{"formula": "AlSbSe3", "sg": "Cmc21, #36", "xc": "r2SCAN+rVV10", "layer step in vacuum level [eV]": 0.12, "layer thickness between outermost nuclei [Å]": 3.18, "layer spacing in the crystal [Å]": 5.48, "shortest contact between layers [Å]": 3.24}